First-principles data

crystal	space group	theory	magnetic anisotropy energy density [MJ/m³]	magnetocrystalline anisotropy energy [meV per magnetic atom]	anisotropy field B$_{a}$ [T]	magnetic hardness parameter κ	theoretical (BH)_max [kJ/m³]	total spin magnetisation (μ₀M_spin) [T]
Ni2Ir	Immm	r2SCAN + spin-orbit coupling	17.4	1.3	56	6.01	120	0.78
FePd8Pt2	C2/m	r2SCAN + spin-orbit coupling	0.88	0.90	4.7	2.22	45	0.48